We ran r2SCAN+rVV10 on P63mc MoN(10-10) on Pm-3m VIr3(110) and found that its interfacial work of separation is 4.76 J/m², its d_min (film–substrate) is 1.84 Å and its junction contact potential is 0.51 eV.